| Formula | Symmetry | System | Method | Phonon thermal conductivity in the a direction inside one 100 nm grain [W/m-K] | Lattice contribution to the thermal conductivity along b within one grain of size 100 nm [W/m-K] | Lattice contribution to the thermal conductivity along c within one grain of size 100 nm [W/m-K] |
|---|---|---|---|---|---|---|
| α-quartz-type gallium arsenate | - | temperature: 300 K | r2SCAN meta-GGA | 2.3 | 2.3 | 3.9 |
| Ba4RhSbO8 | Cmmm | at 300 K | r2SCAN meta-GGA | 3.3 | 1.9 | 3.1 |
| tetragonal AgBi2O4 | P4/ncc, #130 | temperature: 600 K | r2SCAN meta-GGA | 1.5 | 1.5 | 2.0 |
| BaGeV2O8 | P-3 | at 300 K | r2SCAN meta-GGA | 2.4 | 2.4 | 1.4 |